Calculated properties

LaNbGe (P4/nmm) | HSE06 | formation energy from the elements -0.67 eV/atom
manganese(I) fluoride (R-3m) | HSE06 | formation energy from the elements -1.97 eV/atom
Au4CuSi (Cmmm) | r2SCAN | formation energy from the elements 0.06 eV/atom
Mg₇Zn₂Al₂ (C2/m) | r2SCAN | formation energy from the elements -0.01 eV/atom
CsSnGaCl₆ (P312) | MACE-MPA-0+D3(BJ) (machine-learned potential) | formation energy from the elements -1.49 eV/atom
Sc₂Ni₂Cu (C2/c) | r2SCAN | formation energy from the elements -0.39 eV/atom
Sr₃V₂O₃S₄ (P6₃) | r2SCAN | formation energy from the elements -2.39 eV/atom
thallium tetrathiophosphate (Pnma) | RPBE (remark: it relaxed far from the starting structure) | formation energy from the elements -0.45 eV/atom
Rh₂Cu₃Pt₃ (C222) | OFR2 (remark: doubtful: it includes the strain energy of another functional's geometry) | formation energy from the elements -0.03 eV/atom
AcC₂ (I4/mmm) | r2SCAN | formation energy from the elements -0.26 eV/atom
W2Be2C3 (P63/mmc) | r2SCAN | formation energy from the elements -0.21 eV/atom
Y₂TeS (P6₃/mmc) | LDA (remark: doubtful: it includes the strain energy of another functional's geometry) | formation energy from the elements -1.93 eV/atom
SnTi₂S₅Se (Cm) | LDA (remark: doubtful: it includes the strain energy of another functional's geometry) | formation energy from the elements -1.04 eV/atom
CuCdAlTe₃ (Cm) | WC | formation energy from the elements -0.29 eV/atom
Hf₂ZrGa₄ (I4/mmm) | r2SCAN | formation energy from the elements -0.51 eV/atom
HgGeSb₂ (I-42d) | r2SCAN | formation energy from the elements 0.07 eV/atom
K2ZnNiF6 (Fm-3m) | r2SCAN+U | formation energy from the elements -2.76 eV/atom
CoPtB₂ (Amm2) | HSE06 | formation energy from the elements 0.02 eV/atom
Cr₄O(PO₄)₂ (P2₁/c) | r2SCAN+U | formation energy from the elements -2.16 eV/atom
SrHfP2 (R-3m) | r2SCAN | formation energy from the elements -1.40 eV/atom
In₄S₄TeSe (Imm2) | HSE06 | formation energy from the elements -0.61 eV/atom
Fr₄CuGaTe₄ (I222) | r2SCAN+rVV10 | formation energy from the elements -0.92 eV/atom
SrMg₂Cu (R3m) | r2SCAN+SOC | formation energy from the elements 0.01 eV/atom
KIn₂Br₃ (I4/mmm) | r2SCAN+rVV10 | formation energy from the elements -1.10 eV/atom